Simulation summary

Task: estimate the r2SCAN + spin-orbit coupling result for monoclinic LaYCrN₄ (space group No. 11).
Answer: undoped Seebeck coefficient at 900 K in the density-of-states scattering model -257 uV/K

Task: estimate the r2SCAN + spin-orbit coupling result for ScCu4In (space group F-43m) (remark: The undoped crystal's own electrons and holes change the coefficient by 10 μV/K or more up to 10²¹ per cm³ at 300 K, up to 10²¹ at 600 K and up to 10²¹ at 900 K, and the second set's often at heavier doping and lower temperature too. Those values hang on the overlap, and on giving electrons and holes the same relaxation time. r2SCAN can close a real gap. HSE06 gives these bands no gap).
Answer: undoped Seebeck coefficient at 300 K in the density-of-states scattering model -82 uV/K, undoped Seebeck coefficient at 600 K in the density-of-states scattering model -75 uV/K and undoped Seebeck coefficient at 900 K in the density-of-states scattering model -52 uV/K

Q: What does r2SCAN + spin-orbit coupling give for tetragonal LaSe₂ (space group No. 129) (remark: The undoped crystal's own electrons and holes change the coefficient by 10 μV/K or more up to 10²⁰ per cm³ at 300 K, up to 10²¹ at 600 K and up to 10²¹ at 900 K, and the second set's often at heavier doping and lower temperature too. Those values hang on the overlap, and on giving electrons and holes the same relaxation time. r2SCAN can close a real gap)?
A: The undoped Seebeck coefficient at 300 K in the density-of-states scattering model is 2 uV/K, the undoped Seebeck coefficient at 600 K in the density-of-states scattering model is 4 uV/K and the undoped Seebeck coefficient at 900 K in the density-of-states scattering model is 7 uV/K.

Q: What does HSE06 + spin-orbit coupling give for orthorhombic SrCaMgAsP (space group No. 36)?
A: The undoped Seebeck coefficient at 900 K in the density-of-states scattering model is -739 uV/K.

Task: estimate the HSE06 + spin-orbit coupling result for delafossite CuTaN₂.
Answer: undoped Seebeck coefficient at 900 K in the density-of-states scattering model 568 uV/K

Task: estimate the r2SCAN + spin-orbit coupling result for trigonal BaSr₂Sb₂ (space group No. 164) (remark: The undoped crystal's own electrons and holes change the coefficient by 10 μV/K or more up to 10¹⁸ per cm³ at 900 K, and the second set's often at heavier doping and lower temperature too. Those values hang on the gap, and on giving electrons and holes the same relaxation time. r2SCAN usually makes a gap too narrow. HSE06 gives these bands a gap of 1.58 eV).
Answer: undoped Seebeck coefficient at 900 K in the density-of-states scattering model -415 uV/K

Q: What does r2SCAN + spin-orbit coupling give for monoclinic BaBiO₃ (space group No. 12) (remark: The undoped crystal's own electrons and holes change the coefficient by 10 μV/K or more up to 10¹⁸ per cm³ at 300 K, up to 10²⁰ at 600 K and up to 10²⁰ at 900 K, and the second set's often at heavier doping and lower temperature too. Those values, of which some even have their sign reversed, hang on the gap, and on giving electrons and holes the same relaxation time. r2SCAN usually makes a gap too narrow. HSE06 gives these bands a gap of 0.59 eV)?
A: The undoped Seebeck coefficient at 300 K in the density-of-states scattering model is -365 uV/K, the undoped Seebeck coefficient at 600 K in the density-of-states scattering model is -205 uV/K and the undoped Seebeck coefficient at 900 K in the density-of-states scattering model is -151 uV/K.

Q: What does r2SCAN + spin-orbit coupling give for Zn3Al2Te6 (space group R3)?
A: The undoped Seebeck coefficient at 900 K in the density-of-states scattering model is 481 uV/K.